Calculated properties

1. C16H22N8O (C2): r2SCAN+rVV10 mean Bader atomic volume of carbon 9.6 Å³, mean Bader atomic volume of hydrogen 5.8 Å³, mean Bader atomic volume of oxygen 20.1 Å³, mean Bader atomic volume of nitrogen 14.1 Å³
2. Sn2BaS3 (P21/m), electrons as charge carriers: r2SCAN with spin–orbit coupling maximum S²σ/τ at 300 K 7.9 ×10¹⁰ W/(m K² s), maximum S²σ/τ at 600 K 12 ×10¹⁰ W/(m K² s), maximum S²σ/τ at 900 K 15 ×10¹⁰ W/(m K² s)
3. amorphous Si74Sc26 oxide: a learned potential ρ 2.490 g/cm^3, number density 68.979 atoms/nm³, mean cation coordination number 4.356
4. C4H8N2OS (P21/c), pressurized to 4 GPa: HSE06+D3(BJ) calculated Eg^dir 3.890 eV
5. Al4Au3PtY2 (P-4m2): r2SCAN ħω_p 5.16 eV, root-mean-square Fermi velocity 6.70 ×10⁵ m/s, product of electrical resistivity ρ and carrier mean free path λ 12.8 ×10⁻¹⁶ Ω m², minimum plasma energy ħω_p 3.87 eV, largest principal plasma frequency 5.70 eV, ρλ along the most favorable axis 10.5 ×10⁻¹⁶ Ω m²
6. NdZnSbO (P4/nmm): HSE06 S_undoped(600 K) with DOS scattering -651 uV/K, S_undoped(900 K) with DOS scattering -414 uV/K
7. La2Ir4Ge3Sb (P-4m2): r2SCAN main component Vzz of the EFG tensor at La 5.81 ×10²¹ V/m², EFG asymmetry parameter η at the La site 0.16, La NQCC (absolute value) 28.9 MHz, highest pure quadrupole resonance frequency of lanthanum 6.18 MHz, main component Vzz of the EFG tensor at Sb -13.2 ×10²¹ V/m², EFG asymmetry parameter η at the Sb site 0.00
8. SiSn (P-6m2), pressurized to 3 GPa: HSE06 V/N 25.9 Å³ per atom
9. Co6ZnIn5 (Cmmm): r2SCAN mean net atomic charge of Co from Bader analysis -0.25 e, mean net atomic charge of Zn from Bader analysis 0.16 e, mean net atomic charge of In from Bader analysis 0.27 e
10. α-Nb2C (Pnma): LDA elastic shear modulus 122 GPa, elastic modulus 315 GPa
11. Al5PtCe (P4/mmm): r2SCAN absolute local spin moment on Ce including SOC 0.61 Bohr magnetons
12. PdZr (Pmma): r2SCAN mean net atomic charge of Zr from Bader analysis 1.40 e, mean net atomic charge of Pd from Bader analysis -1.40 e
13. C11H15Cl2NO2 (P21): r2SCAN+rVV10 ∂Eg/∂p -146 meV/GPa, calculated hydrostatic deformation potential of the gap (dE_g/dlnV) 1.56 eV, calculated direct-gap volume deformation potential aV 1.56 eV, bulk modulus under hydrostatic loading 10.7 GPa
14. ZnNa2O2 (R-3m): HSE06 (remark: doubtful) directionally averaged hole effective mass (harmonic mean) 2.783 m_0
15. HfO2 (Pca21), vacancy of Hf next to a vacancy of O: r2SCAN (remark: v_Hf–v_O(-6) may not be converged; v_Hf(-4) may not be converged; v_Hf can rearrange into a lower defect) binding energy (positive if bound) for v_Hf^{4-} + v_O^{2-} → (v_Hf-v_O)^{6-} -0.43 eV
16. InRb2Ge4As7 (100) (Cm): r2SCAN+rVV10 E_surf 0.38 J/m2
17. Mo2Ni3Pt3 (R-3m), 1 + 1 superlattice: HSE06 (remark: doubtful: it includes the strain energy of another functional's geometry) heat of formation -0.05 eV per atom
18. MgRuO4Cl (C2/m): HSE06 maximum local spin moment 0.425 Bohr magnetons
19. Sn5Rh4 (Fmmm): r2SCAN calculated band-gap energy (incl. SOC) 0.00 eV
20. Rh3Cr2 (I4/mmm): r2SCAN Néel point 842 K, mean-field critical temperature 1420 K, paramagnetic Curie temperature θp -1070 K, magnon band width 381 meV, spin-wave velocity vsw (maximum) 96 km s⁻¹
21. GaFeMgO4 (Imma): r2SCAN+U n(Fe 3d) per atom summed over filled states 5.6, occupied Fe 3d band center relative to the valence band maximum -5.89 eV, n(Ga 4s) per atom summed over filled states 0.5, occupied Ga 4s band center relative to the valence band maximum -5.92 eV, n(Ga 4p) per atom summed over filled states 0.7, occupied Ga 4p band center relative to the valence band maximum -4.09 eV
22. Au6TiSc (Pmm2): r2SCAN ħω_p 3.89 eV, root-mean-square Fermi velocity 5.50 ×10⁵ m/s, product of electrical resistivity ρ and carrier mean free path λ 19.3 ×10⁻¹⁶ Ω m², minimum plasma energy ħω_p 3.04 eV, largest principal plasma frequency 4.45 eV, ρλ along the most favorable axis 15.2 ×10⁻¹⁶ Ω m²
23. Sn2InCaTe4 (P2/m): r2SCAN+rVV10 K0 45 GPa
24. Ta2MgN4 (Cmcm), p-type transport: HSE06 with spin–orbit coupling max. power factor/τ (Seebeck magnitude ≥ 100 μV/K, T = 300 K) 2.5 ×10¹⁰ W/(m K² s)